Simulation summary

| crystal | symmetry | system | theory | remark | defect formation energy with E_F halfway between the VBM and CBM [eV] |
|---|---|---|---|---|---|
| SrAl4O7 | C2/c | interstitial Al, in the growth that favours it most | r2SCAN with HSE06 band edges | further charges may be stable | 0.81 |
| ScCoSm₂O₆ | #14 | N substituting for O (N_O), site 4e at 0.14 0.21 0.45, in the growth that favours it most | r2SCAN with HSE06 band edges | - | 3.53 |
| Ag₆W₃O₂₀Te₄ | #15 | Ag vacancy (V_Ag), site 8f at 0.18 0.18 0.98, in equilibrium with the phases into which the crystal would decompose | r2SCAN with HSE06 band edges | further charges may be stable | -0.27 |
| ordered Sr₀.₂₅Ca₀.₇₅Te | #65 | Te vacancy (V_Te), site 4i at 0 0.25 0, in the growth that favours it most | r2SCAN+rVV10 with HSE06 band edges | further charges may be stable | -0.01 |